monoclinic CDP (P21/m, #11)
functional: AM05
unit cell volume (Z = 2): 234.0 Å³
volume per atom: 14.62 Å³

CuAu-ordered AlInAs2 (P-4m2, #115)
functional: PBEsol+D3
volume of the unit cell: 99.58 Å³
number of formula units Z: 1

TiV5Cr2 (I4/mmm)
functional: PBEsol
unit cell volume: 204.5 Å³
number of atoms in the cell: 16

spinel manganese thiochromite (Fd-3m, #227)
functional: r2SCAN
volume of the conventional unit cell (56 atoms): 1032 Å³
volume per atom: 18.42 Å³